Computed values

1. N2NiY2 (I4/mmm): PBEsol bulk modulus B 156 GPa
2. Nb2CoIr9 (P4/mmm): r2SCAN bulk modulus B 327 GPa